Calculations on tetragonal NbZrN (P4/nmm) with r2SCAN yield a total magnetic moment of 0.00 μB/formula unit. With r2SCAN+rVV10, we obtain for orthorhombic NbSi (Pnma) a total magnetic moment of 0.00 μB/formula unit. With PBEsol, we obtain for monoclinic Ni3Co4Fe7 (Pm) (remark: another spin order may be lower) a total magnetic moment of 25.49 μB/formula unit. Calculations on hexagonal HfZnN2 (P6_3mc) with r2SCAN yield a total magnetic moment of 0.00 μB/formula unit.